Simulation summary

| Crystal | Space group | Method | Result |
|---|---|---|---|
| MgCdZnS3 | P3m1 | SevenNet-l3i5 (machine-learned potential) | volume of the conventional unit cell 138.5 Å³; number of formula units Z 1 |
| GeSi4 | I41/amd | PET-OMAD-S (machine-learned potential) | cell volume (20 atoms) 409.7 Å³; volume per atom 20.48 Å³ |